Computed values

| Compound | Symmetry | Theory | Unit cell volume (hexagonal axes) [Å³] | Number of formula units Z |
|---|---|---|---|---|
| Y4Se3 | R-3m | WC | 526.8 | 3 |